Simulation summary

According to r2SCAN, ZnZr8N4 (space group I4/m) has an energy above hull of 75 meV/atom, a cohesive energy of 6.34 eV/atom, a states at Fermi level of 0.59 per eV per atom, an unenhanced Sommerfeld coefficient of 18.1 mJ/(mol K²) and a density of 6.71 g/cm³.
According to r2SCAN, Hf<sub>4</sub>ZrZn<sub>5</sub> (space group P4/mmm) has an energy above hull of 18 meV/atom, a cohesive energy of 4.10 eV/atom, a states at Fermi level of 0.21 per eV per atom, an unenhanced Sommerfeld coefficient of 4.9 mJ/(mol K²), a density of 10.58 g/cm³ and a formation energy with spin-orbit coupling of -0.255 eV/atom.